* monoclinic TlK2CsCl4 (space group P2/m), +0.8% (001) biaxial strain: r²SCAN unit cell dimension a 7.987 Å, cell length b 4.609 Å, cell length c 7.986 Å, crystal density 3.337 g/cm³, mean NN distance 3.195 Å, minimum first-shell distance around Tl 3.293 Å
* monoclinic Cd3Cs2Br8 (space group C2/m): r2SCAN+rVV10 Cs 5p PDOS per atom integrated over occupied states 6.0, centroid of the occupied Cs 5p PDOS (E_VBM = 0) -6.68 eV, Cd 4d PDOS per atom integrated over occupied states 10, centroid of the occupied Cd 4d PDOS (E_VBM = 0) -6.92 eV, Br 4p PDOS per atom integrated over occupied states 5.7, centroid of the occupied Br 4p PDOS (E_VBM = 0) -1.16 eV
* tetragonal NiPdIn2 (space group P4/mmm), +4.5% shear, axes [001] and [100]: PET-OMat-S (machine-learned potential) min. optical phonon freq. at Γ (imag. as negative) 49.23 1/cm
* amorphous Si30Sn27Ga23In20 oxide: r2SCAN+rVV10 (remark: a learned potential made the glass) glass-limit thermal conductivity at 300 K from Cahill's formula 0.94 W/mK, high-temperature minimum thermal conductivity (Cahill model) 1.0 W/mK, longitudinal sound velocity 5.00 km/s, transverse sound velocity 2.61 km/s
* AgAlCr4S8 (space group F-43m), at 600 K: r²SCAN median free path of the heat carriers 50 nm, thermal-conductivity-weighted median phonon group velocity 2.9 km/s, median phonon lifetime (heat-carrying modes) 19 ps
* LiTlScBr5 (space group C2/c): r2SCAN+rVV10 enthalpy of formation -1.6 eV/atom
* Mg(0001) [P6_3/mmc] deposited on SnS2(0001) [P-3m1]: r2SCAN+rVV10 (remark: this method failed a lab check: work of separation) work of separation W_sep 2.89 J/m²
* NaLiCoCl4 (space group C2): r2SCAN+U+rVV10 conduction-band effective mass 6° off the bc-plane normal 21 m0, electron mass 6° off the c-axis 37 m0